HSE06 predicts that Ti₂Co₃NiAl₆ [I4mm] (pressurized to 6 GPa) has a density of electronic states g(E) within roughly 0.4 eV on either side of the Fermi level of 0.325 states/eV per atom.
r2SCAN with HSE06 band edges predicts that crystalline TiAlC2 on amorphous HfO2 with 2 O/nm² between them (remark: a learned potential made the glass; doubtful) has a p-type barrier height of 4.535 eV.
r2SCAN+rVV10 predicts that P6/mmm FeSn(0001) on P6/mmm AlB2(0001) has a work of separation of 3.21 J/m2, a shortest film–substrate distance of 2.12 Å and a junction contact potential of -1.27 eV.
r2SCAN+rVV10 predicts that Cs3La2AcSe6 [C2/m] has a V/N of 36.5 A^3/atom.
r2SCAN predicts that Ca2Ge3 [P21/m] has a net magnetic moment μ of 0.00 μB/atom.
HSE06 gives CdAlON [Pmc2₁] a calculated Eg (direct) of 0.68 eV.
r2SCAN+SOC predicts that ordered GaAs₀.₇₅P₀.₂₅ [P4̄3m] has a split-off energy Δso of 0.27 eV, a valence-band spin splitting Δv of 0.00 meV and a spin-orbit-induced spin splitting in the conduction band of 0.00 meV.
PBEsol gives Cd₂Zn₅S₇ [R3m] a calculated electronic band gap of 1.40 eV.
r2SCAN+rVV10 gives KCuScCl6 [C2] a local magnetic moment on Cu of 0.59 μB.
r2SCAN+U+rVV10 predicts that Na₂Mn₂Cl₇ [C2/m] has a closest Mn–Cl contact distance of 2.31 Å and a closest Na–Cl contact distance of 2.71 Å.
HSE06 predicts that C₁₃H₁₁CoNO₆ [P1̄] has a calculated Eg (direct) of 3.58 eV.
HSE06 gives B₂PAs [I4̄2d] an electron band mass of 0.29 m₀.
Boltzmann equation in the hybrid HSE06, with Y's mass set to 114.8 gives beta-Y2Si2O7 [C2/m] (temperature: 300, grain: 20, mass of: Y, mass: 114.8) a coherence fraction κC/κL at 300 K (HSE06 phonon BTE, one element's mass changed) of 3.00 %, a four-phonon scattering fraction for heat-carrying phonons at 300 K (BTE, HSE06, one element's mass changed) of 12.4 %, a Λ50% of κL accumulation (300 K, BTE, HSE06, one element's mass changed) of 54.2 nm, a κL along a at 300 K (HSE06 BTE, one element's mass changed) of 11.09 W/(m K), a κph,b (300 K, HSE06 BTE, modified mass for one atomic species) of 7.01 W/(m K) and a c-axis κL at 300 K (HSE06, phonon BTE, one element's mass modified) of 9.24 W/(m K).
r2SCAN predicts that delafossite CoPtO₂ has a closest Co–O contact distance of 1.89 Å and a closest Pt–O contact distance of 2.00 Å.
r2SCAN+rVV10 gives amorphous Si88C7H5 at 2.243 g/cm³ (remark: a learned potential made the glass) an isotropic pressure of -1.0 GPa.
LDA gives BaCO3 [Ama2] (remark: doubtful: it includes the strain energy of another functional's geometry) a heat of formation of -2.45 eV per atom. Experiment gives BaCO3 (Pnma) a formation enthalpy of -1213 kJ/mol (298 K).